When 121Sb Mössbauer spectroscopy of CuDySb2 [P4/nmm, #129] is calculated with r²SCAN, the average Mössbauer isomer shift (IS) referenced to InSb is 0.20 mm/s.